CdBe4Te5 [I-4], (312) surface, against: water; band alignment (HSE06, as a correction to r²SCAN+rVV10); CBM energy above the H⁺/H₂ level at pH 7 (HSE06): 1.14 eV; OER driving force of photogenerated holes at pH 7 from HSE06: 0.37 eV; minimum HSE06 band-edge margin of the lowest-energy surface for straddling the water redox potentials at neutral pH: 0.37 eV
Zn15Au2La2 [R-3m, no. 166]; r2SCAN; Re ε_r at 633 nm wavelength: -8.0; Im(ε) at 633 nm: 27
UGaKCl6 [P-31c, no. 163]; HSE06; theoretical energy gap: 3.01 eV
Co6VTi5 [Immm, no. 71]; r2SCAN; magnetization M: 0.57 μB/atom
Ga2BaAs [Cm, no. 8]; r²SCAN+rVV10; 5d-projected local density of states at the Fermi level per eV per barium atom: 0.065; 4s-projected local density of states at the Fermi level per eV per gallium atom: 0.012; 4p-projected local density of states at the Fermi level per eV per gallium atom: 0.065; 4s-projected local density of states at the Fermi level per eV per arsenic atom: 0.007; 4p-projected local density of states at the Fermi level per eV per arsenic atom: 0.043
Sr4Mg3Al5 [P63/mmc]; r²SCAN+rVV10; E_f: -0.22 eV per atom
ScYGe2O7 [C2, no. 5], 300 K; r2SCAN; median v_g of heat-carrying phonons: 2.9 km/s
Cu2CdSiTe2S2 [C2]; r2SCAN; shear modulus G: 26.7 GPa; elastic modulus: 70.4 GPa; Poisson coefficient: 0.32; crystallographic density D_x: 5.25 g cm⁻³; B: 65.0 GPa; universal elastic anisotropy (A_U): 0.88
Mg11Hg4GeTe16 [P1]; HSEsol; theoretical electronic band gap E_g with SOC included: 1.52 eV; crystallographic density D_x: 5.01 g cm⁻³; decomposition energy (negative if stable): 43 meV per atom
TiCoRbS3 [P2_1/m, no. 11]; r2SCAN; number of electrons in occupied 4p states per Rb atom: 6.0; centre of gravity of the occupied Rb 4p states with respect to the top of the valence band: -11.73 eV; number of electrons in occupied 3d states per Co atom: 7.6; centre of gravity of the occupied Co 3d states with respect to the top of the valence band: -2.49 eV; number of electrons in occupied 3d states per Ti atom: 2.7; centre of gravity of the occupied Ti 3d states with respect to the top of the valence band: -3.11 eV
Pa2CeCs2Se6 [C2/m, no. 12]; r²SCAN+rVV10; E_f: -1.74 eV per atom
cubic Cr3B7O13Br, 600 K; r²SCAN+U; ω at 50% κ_ph accumulation (100 nm grains): 78 cm⁻¹; ω at 90% κ_ph accumulation (100 nm grains): 773 cm⁻¹
Eu2H2IBr [P4mm, no. 99]; r²SCAN+rVV10 shifted to the HSE06 gap; theoretical onset–gap separation (E_onset − E_gap): 0.06 eV; photon energy hν at the 10 per micron onset of direct absorption: 2.99 eV; absorption coefficient at 589 nm from direct transitions: 0.00 per μm; limiting efficiency of a 0.5-micrometre-thick solar cell based on the direct absorption spectrum: 10.6 %
NbSr2N3 [C2/c, no. 15]; r²SCAN+rVV10; largest longitudinal-mode acousto-optic figure of merit: 5.93 10⁻¹⁵ s³/kg; maximum Brillouin figure of merit n⁷p²/(ρv): 525 10⁻⁹ m² s/kg; dn_avg/dP: 5.62 10⁻³ per GPa; max. stress optical coefficient (SOC): 10.14 per TPa
Sc3MgAg2 [P4/mmm]; r2SCAN; Sc–Ag nearest-neighbor distance: 2.92 Å; Sc–Mg nearest-neighbor distance: 3.13 Å
Rh4Mg8Sr [I4/mmm, no. 139]; r2SCAN; unscreened free-electron (Drude) plasma energy: 4.45 eV; smallest principal value of unscreened ħω_p: 3.47 eV; lowest plasmon frequency: 10.89 eV; Q_LSP (−ε′/ε″) at 633 nm: 0.38; solar absorptance of an opaque sample: 38 %; fraction of daylight transmitted by a 10-nm-thick film: 34 %
VPd2Pt9 [P4/mmm]; r2SCAN; E_f: -0.22 eV per atom
W2BiErO9 [Pnma, no. 62], r²SCAN-relaxed geometry; HISS (remark: 4f levels left out); theoretical min. direct gap: 4.94 eV
Li2NiSnP2O8 [P2_1/m, no. 11]; r²SCAN+U; electric field gradient V_zz at Ni: -2.49 ×10²¹ V/m²; asymmetry parameter of the electric field gradient at Ni: 0.18; absolute value of the nuclear quadrupole coupling constant of nickel: 9.77 MHz; frequency of the uppermost Ni NQR line: 4.91 MHz; electric field gradient V_zz at Sn: 3.91 ×10²¹ V/m²; asymmetry parameter of the electric field gradient at Sn: 0.74
CuTi3 [Pm-3n, no. 223]; OFR2 (remark: doubtful: it includes the strain energy of another functional's geometry); E_f: -0.05 eV per atom
Al2MgBa2Sb4 [C2/m, no. 12]; r²SCAN+rVV10; elastic modulus c46: 7.2 GPa
Ce2N2Se [P-3m1, no. 164]; r2SCAN; hole effective mass in the ab plane: 0.99 m_0; hole eff. mass (c direction): 28 m_0
La2ZnTiO6 [P21/c]; r2SCAN; lattice vibrational free energy at 50 K: 56 meV per atom; lattice vibrational free energy at 100 K: 54 meV per atom; lattice vibrational free energy at 200 K: 43 meV per atom; lattice vibrational free energy at 298 K: 24 meV per atom; lattice vibrational free energy at 600 K: -73 meV per atom; lattice vibrational free energy at 1000 K: -259 meV per atom
Zn2SiSe4 [I-42d, no. 122]; HSE06; crystallographic density D_x: 4.782 g cm⁻³; average nearest-neighbour interatomic distance: 2.332 Å; a: 8.825 Å; c-axis lattice parameter: 8.467 Å; average first-shell bond length around the Se site: 2.283 Å
CdNaP [P6_3/mmc, no. 194]; vdW-DF3-opt1; minimum optical phonon frequency ω_min at the Γ point (imaginary modes negative): -70.99 cm⁻¹
PdPbCsF6 [Imma, no. 74]; r2SCAN; convex hull distance ΔE_hull: 30 meV per atom; cohesive energy per atom: 3.67 eV per atom; crystallographic density D_x: 5.52 g cm⁻³; formation enthalpy with spin-orbit coupling: -2.200 eV per atom
A15 IrNb3, Nb 3d photoelectron line, reference: niobium, in space group 229; r2SCAN; binding energy below the Fermi energy: 203.06 eV; shift in binding energy: 0.76 eV; initial-state contribution to the binding energy shift: 0.68 eV; screening contribution to the core-level shift: 0.08 eV
Sc3RuC4 on top of zinc oxide (000-1); r2SCAN; areal energy density of the interface: -4.64 J m-2
BaMnF4 [I41/amd]; r²SCAN+U shifted to the HSE06 gap; photon energy hν at the 1 per micron onset of direct absorption: 6.25 eV; theoretical onset–gap separation (E_onset − E_gap): 1.11 eV; photon energy hν at the 10 per micron onset of direct absorption: 8.54 eV; absorption coefficient at 589 nm from direct transitions: 0.00 per μm; limiting efficiency of a 0.5-micrometre-thick solar cell based on the direct absorption spectrum: 0.0 %
ZnRu5Ti4 [P4/mmm, no. 123]; r2SCAN; median phonon energy weighted by contribution to the resistivity at 77 K: 17 meV
ZnFeO4B [Pmc2_1, no. 26]; r²SCAN+U; number of electrons in occupied 3d states per Zn atom: 9.9; centre of gravity of the occupied Zn 3d states with respect to the top of the valence band: -4.18 eV; number of electrons in occupied 3d states per Fe atom: 5.6; centre of gravity of the occupied Fe 3d states with respect to the top of the valence band: -6.04 eV; number of electrons in occupied 2p states per B atom: 1.0; centre of gravity of the occupied B 2p states with respect to the top of the valence band: -5.26 eV
HfBa6O8 [Fm-3m, no. 225], neutral V_O center (5-fold site), cell size N_atoms = 30; PBEsol; theoretical largest energy gap near the Fermi level: 1.970 eV; theoretical E_gap (HOMO-LUMO): 0.000 eV